With r2SCAN + SOC, we obtain for In3MnNa4Se8 (#166) a spin magnetisation of 0.12 T.

Calculations on Ni4Rh3Zn (#139) with r2SCAN + SOC yield a spin magnetisation of 0.65 T.